{"formula": "Mg₂Ga₂Se₅", "sg": "P3̄m1", "xc": "r²SCAN+rVV10", "unit cell volume [Å³]": 208.7, "number of atoms in the cell": 9}
{"formula": "Au₉CuAg₂", "sg": "Cmmm", "xc": "r²SCAN", "unit cell volume [Å³]": 408.5, "number of formula units Z": 2}
{"formula": "LaPtSb", "sg": "R3m", "xc": "r²SCAN", "cell volume (hexagonal axes) [Å³]": 244.5, "number of atoms in the cell": 9}
{"formula": "RhSbO4", "sg": "Cmmm", "xc": "MS-PBEl", "unit-cell volume (Z = 2) [Å³]": 136.9, "volume per atom [Å³]": 11.41}